First-principles data

formula & symmetry & functional & result & measured \\
\hline
MnPtSi & Pnma, #62 & GGA-PBE & ρ 10.81 g/cm3; energy relative to the most stable decomposition products 12 meV per atom; cohesive energy 5.20 eV atom⁻¹; density of states at the Fermi energy 0.26 per eV per atom & - \\
Li$_2$Fe$_5$F$_{12}$ & C2/m, #12 & GGA-PBE & ρ 3.84 g/cm3; energy relative to the most stable decomposition products 94 meV per atom; cohesive energy 4.30 eV atom⁻¹ & - \\
NaBa$_2$As & R-3m, #166 & HSE06 hybrid DFT & ρ 3.17 g/cm3; energy relative to the most stable decomposition products 10 meV per atom & - \\
RbNaSnSe$_2$ & Pnma, #62 & r2SCAN+rVV10 & ρ 4.09 g/cm3; energy relative to the most stable decomposition products 14 meV per atom; cohesive energy 3.20 eV atom⁻¹ & - \\
Bi3O3(BO3) & R-3 & r2SCAN meta-GGA & ρ 8.18 g/cm3; energy relative to the most stable decomposition products 50 meV per atom; cohesive energy 4.60 eV atom⁻¹ & - \\
AlOBr & Pmmn, #59 & rev-vdW-DF2 & ρ 4.08 g/cm3; energy relative to the most stable decomposition products 45 meV per atom & - \\
LaPtSi & I4$_1$md, #109 & GGA-PBE & ρ 8.96 g/cm3; cohesive energy 5.92 eV atom⁻¹; density of states at the Fermi energy 0.66 per eV per atom & - \\
ordered Ge$_{0.875}$Si$_{0.125}$AsSe & C2/c, #15 & r2SCAN+rVV10 & ρ 4.78 g/cm3; energy relative to the most stable decomposition products 6 meV per atom; cohesive energy 3.52 eV atom⁻¹ & - \\
LuPtSi & P-62m, #189 & GGA-PBE & ρ 12.52 g/cm3; energy relative to the most stable decomposition products 75 meV per atom; cohesive energy 5.85 eV atom⁻¹; density of states at the Fermi energy 0.41 per eV per atom & - \\
Fe$_3$Co$_3$Ga$_2$ & Pn-3m, #224 & GGA-PBE & ρ 8.58 g/cm3; energy relative to the most stable decomposition products 18 meV per atom; cohesive energy 4.56 eV atom⁻¹; density of states at the Fermi energy 0.81 per eV per atom & - \\
La2MgTiO6 & P21/c & GGA-PBE & ρ 5.92 g/cm3; energy relative to the most stable decomposition products 8 meV per atom; cohesive energy 6.65 eV atom⁻¹ & - \\
LuUF8 & P-4 & r2SCAN+U & ρ 7.59 g/cm3; energy relative to the most stable decomposition products 26 meV per atom & - \\
LiCuSe & Pca21 & r2SCAN meta-GGA & ρ 4.76 g/cm3; cohesive energy 3.37 eV atom⁻¹ & - \\
BaSr$_2$Mn$_3$O$_9$ & P4/mmm, #123 & r2SCAN+U & ρ 6.10 g/cm3 & - \\
HgMnF$_6$ & R-3, #148 & GGA-PBE & ρ 5.23 g/cm3; energy relative to the most stable decomposition products -71 meV per atom; cohesive energy 3.39 eV atom⁻¹ & - \\
CaSiF6 & Fm-3m & r2SCAN meta-GGA & ρ 2.48 g/cm3; cohesive energy 5.27 eV atom⁻¹ & CaSiF6 (phase not stated): density = 2.66 g/cm³ (291 K) \\
HgIBr & Pnma, #62 & r2SCAN+D4 & ρ 6.17 g/cm3 & - \\
KLa$_3$P$_2$S$_2$ & R-3m, #166 & r2SCAN+rVV10 & ρ 4.28 g/cm3; energy relative to the most stable decomposition products 3 meV per atom; cohesive energy 5.37 eV atom⁻¹ & - \\
wurtzite-stannite Cu$_2$HgGeS$_4$ & Pmn2$_1$, #31 & r2SCAN meta-GGA & ρ 5.51 g/cm3; energy relative to the most stable decomposition products 1 meV per atom; cohesive energy 3.37 eV atom⁻¹ & density = 5.5185 g/cm³ (high-temperature orthorhombic, calculated from X-ray cell) \\
Y$_4$Mn$_5$Ga$_3$ & C2/m, #12 & r2SCAN+rVV10 & ρ 5.98 g/cm3; cohesive energy 4.01 eV atom⁻¹; density of states at the Fermi energy 0.67 per eV per atom & - \\
AcPdGe & P-6m2, #187 & r2SCAN meta-GGA & ρ 9.01 g/cm3; cohesive energy 4.80 eV atom⁻¹; density of states at the Fermi energy 0.768 per eV per atom & - \\
PdPtZn$_2$ & P4/mmm, #123 & GGA-PBEsol & ρ 12.99 g/cm3; density of states at the Fermi energy 0.20 per eV per atom & - \\
Mg$_9$Bi$_8$ & R-3m, #166 & r2SCAN+rVV10 & ρ 6.52 g/cm3; cohesive energy 2.37 eV atom⁻¹; density of states at the Fermi energy 0.179 per eV per atom & - \\
Cu$_2$B$_2$S$_3$ & Cmcm, #63 & r2SCAN meta-GGA & ρ 4.29 g/cm3; cohesive energy 4.28 eV atom⁻¹ & - \\
LiBe$_2$F$_5$ & Ccc2, #37 & r2SCAN+rVV10 & ρ 2.11 g/cm3; energy relative to the most stable decomposition products 27 meV per atom; cohesive energy 5.16 eV atom⁻¹ & - \\
TbPtSi & P6$_3$/mmc, #194 & GGA-PBE & ρ 10.43 g/cm3; energy relative to the most stable decomposition products 42 meV per atom; density of states at the Fermi energy 0.85 per eV per atom & - \\
C$_8$H$_7$ONS & Pc, #7 & r2SCAN+D4 & ρ 1.47 g/cm3; energy relative to the most stable decomposition products 216 meV per atom & - \\
perovskite KUO$_3$ & - & r2SCAN meta-GGA & ρ 6.77 g/cm3; energy relative to the most stable decomposition products -71 meV per atom; cohesive energy 6.17 eV atom⁻¹ & - \\
Mn$_4$FeIr$_3$H & P4/mmm, #123 & r2SCAN meta-GGA & ρ 13.00 g/cm3; energy relative to the most stable decomposition products 45 meV per atom; cohesive energy 4.90 eV atom⁻¹; density of states at the Fermi energy 0.44 per eV per atom & - \\
LiCaBiSe$_3$ & Cm, #8 & r2SCAN+rVV10 & ρ 5.50 g/cm3; energy relative to the most stable decomposition products 25 meV per atom; cohesive energy 3.72 eV atom⁻¹ & - \\
Na$_6$O(SO$_4$)$_2$ & Fm-3m, #225 & r2SCAN meta-GGA & ρ 2.58 g/cm3; energy relative to the most stable decomposition products -13 meV per atom; cohesive energy 4.11 eV atom⁻¹ & - \\
Fe2O(AsO4) & I41/amd & r2SCAN meta-GGA & ρ 4.58 g/cm3; energy relative to the most stable decomposition products 55 meV per atom; cohesive energy 4.78 eV atom⁻¹; density of states at the Fermi energy 0.12 per eV per atom & - \\